[r2SCAN] Pd5CuZn3 (space group I4mm, tetragonal), spin-orbit: if heavy: r2SCAN square-wire resistivity ρ (w = 8 nm, T = 300 K, any SOC correction included) = 22.8 uOhm cm
[r2SCAN] Sc2TcCu (space group Fm-3m, cubic), spin-orbit: if heavy: r2SCAN square-wire resistivity ρ (w = 8 nm, T = 300 K, any SOC correction included) = 23.2 uOhm cm